Computed values

[PBE] Nd2CoO4 (No. 139) (remark: other calculations of this phase find no net moment): magnetic moment = 7.84 μB/formula unit
[r²SCAN] AgPS (No. 62): magnetic moment = 0.00 μB/formula unit